DFT results

Crystal, Symmetry, Case, Functional, Remark, Result
K5TlBr6, C2/m, -, r²SCAN+rVV10, -, electron occupation of the 3p subshell per potassium atom 6.0; centre of gravity of the occupied K 3p states with respect to the top of the valence band -12.15 eV; electron occupation of the 6s subshell per thallium atom 1.9; centre of gravity of the occupied Tl 6s states with respect to the top of the valence band -3.21 eV; electron occupation of the 6p subshell per thallium atom 0.8; electron occupation of the 4p subshell per bromine atom 5.7
tetragonal Ba2Pt4Ge3Sb, "P-4m2, no. 115", -, r2SCAN meta-GGA, -, Sb NQCC (absolute value) 240 MHz; position of the highest-frequency peak in the antimony NQR spectrum 72.0 MHz
trigonal Y3NiSn5, "P31m, no. 157", "neutral V_Sn (10-fold site), 27-atom cell, from the pure elements", r²SCAN+rVV10, "doubtful: the cells may differ in a second way, such as a distortion that only some of them made, so their differences needn't come from the stated change", ΔE_f 0.62 eV
monoclinic ZrO2, "P21/c, no. 14", Ta_Zr-Al_Zr associate, HSE06 hybrid DFT, -, pairing energy (positive means attraction) for Al_Zr[0] + Ta_Zr[+1] -> (Al_Zr-Ta_Zr)[+1] 0.15 eV; pairing energy (positive means attraction) for Al_Zr[-1] + Ta_Zr[+1] -> (Al_Zr-Ta_Zr)[0] 0.38 eV; pairing energy (positive means attraction) for Al_Zr[-1] + Ta_Zr[0] -> (Al_Zr-Ta_Zr)[-1] 0.15 eV
orthorhombic YP3O9, "C2221, no. 20", at 300 K, r2SCAN meta-GGA, -, median v_g (heat carriers) 2.2 km s⁻¹
CaAg2SiSTe3, Cm, -, r²SCAN+D3(BJ)-ATM, without LO-TO splitting, ω_max(Γ) 487 cm⁻¹
hexagonal Zr5RhSb3, "P63/mcm, no. 193", -, r2SCAN meta-GGA, -, ε_2^inter(0.5 eV) 54; ε_2^inter(0.75 eV) 39; ε_2^inter(1 eV) 31; ε_2^inter(1.25 eV) 28; ε_2^inter(1.5 eV) 27; ε_2^inter(2 eV) 22
orthorhombic C5H7I2N5, "Pnma, no. 62", -, DFT-LDA, -, CBM effective mass 2.89 m_e
orthorhombic LiFe3Ni3SiP3, "Amm2, no. 38", -, PBEsol+DMFT at 600 K with a fixed double counting, -, "DMFT magnetic-ion character of the band-edge states (lesser of the two edge values, 0 if there is no gap or a broad band defines it) 0.00 %"
Ir7Fe2, P-31m, -, r2SCAN meta-GGA, not the ground state, calculated bandgap 0.00 eV
monoclinic Sr2ScWO6, "P21/c, no. 14", -, r²SCAN+U, -, "electron effective mass for density of states calculations 1.5 m_e; effective DOS N_c (T = 300 K) 4.6e+19 cm⁻³; energy separation to the next conduction band of the same spin 0.00 eV; effective mass (holes) 4.0 m_e; m*_DOS,h 11 m_e; effective density of states in the valence band at 300 K 8.8e+20 cm⁻³"
Fm-3m LiF(100)/Fd-3m Ge(100) stack, -, -, r²SCAN+rVV10 with dielectric-dependent hybrid r²SCAN band edges, this method missed its lab check, conduction-band edge of LiF above that of Ge 6.72 eV
orthorhombic HfTaCo, "Fmmm, no. 69", -, r2SCAN meta-GGA, -, C44 30.0 GPa; C55 61.3 GPa; C66 39.6 GPa
Li2AgIn8, P4/mmm, -, r2SCAN meta-GGA, -, DOS(E_F) 0.39 per eV per atom
monoclinic In3GaAlP5, "Cm, no. 8", -, PET-OMat-S (machine-learned potential), without LO-TO splitting, ω_max(Γ) 411 cm⁻¹
rhombohedral NaLuPo2, "R-3m, no. 166", -, r²SCAN+rVV10, -, principal component of the electric field gradient at the sodium site -0.063 ×10²¹ V/m²; Na quadrupolar asymmetry parameter η_Q 0.00; Na NQCC (absolute value) 0.157 MHz; position of the highest-frequency peak in the sodium NQR spectrum 0.079 MHz; principal component of the electric field gradient at the lutetium site -1.26 ×10²¹ V/m²; Lu quadrupolar asymmetry parameter η_Q 0.00
orthorhombic MgSnF4, "Cmc21, no. 36", 119Sn Mössbauer spectrum, r2SCAN meta-GGA, -, isomer shift (IS) at the Sn site relative to CaSnO3 or SnO2 3.80 mm/s; Sn Mössbauer ΔE_Q 1.59 mm/s; principal component of the electric field gradient at the tin site -19.2 ×10²¹ V/m²; Sn quadrupolar asymmetry parameter η_Q 0.12
tetragonal CdZnSn2As4, "I-4, no. 82", -, r²SCAN+rVV10, -, one-dimensional rms displacement of Cd atoms at 0 K 0.045 Å; one-dimensional rms displacement of Zn atoms at 0 K 0.050 Å; one-dimensional rms displacement of Sn atoms at 0 K 0.039 Å; one-dimensional rms displacement of As atoms at 0 K 0.043 Å
SrPbTe2, R-3m, -, r²SCAN+rVV10, -, m_e* in the ab plane 0.20 m_e; electron m* (∥ c) 1.5 m_e
tetragonal LaMo2Si2C, "P4/mmm, no. 123", -, PET-OMAD-S (machine-learned potential), -, min. optical phonon freq. at Γ (imag. as negative) 112.4 cm⁻¹
SrVSi2O6, C2/c, at 600 K, r²SCAN+U, -, frequency below which phonons contribute 50% of κ_L in 100 nm grains 106 cm⁻¹; frequency below which phonons contribute 90% of κ_L in 100 nm grains 476 cm⁻¹
"F-43m GaP(110)/P-4m2 Ga2AsP(112) [zincblende (110)] stack, lattice match 2", -, -, r²SCAN+rVV10, not checked against measurements, valence-band edge of GaP above that of Ga2AsP -0.33 eV; conduction-band edge of GaP above that of Ga2AsP 0.06 eV
monoclinic RbNa7Co2O6, "C2/m, no. 12", -, r²SCAN shifted to the HSE06 gap, -, index of refraction at 35° to the a-axis for a wavelength of 589 nm 1.80; principal refractive index at 589 nm (3° from b) 1.81; refractive index at 589 nm at 34° to the c axis 1.82
Zr4N, Pm-3m, -, r2SCAN meta-GGA, -, ε_2^inter(0.5 eV) 42; ε_2^inter(0.75 eV) 35; ε_2^inter(1 eV) 38; ε_2^inter(1.25 eV) 28; ε_2^inter(1.5 eV) 24; ε_2^inter(2 eV) 21